Computed values

## Fe2GaO6V in R3, transition: Curie
r2SCAN+U fit to orders results
TC^MFA (total-energy mapping): 506 K
Curie-Weiss temperature from energy mapping: -313 K
magnon bandwidth from energy mapping: 187 meV
Dsw (energy-mapping method): 125 meV Å²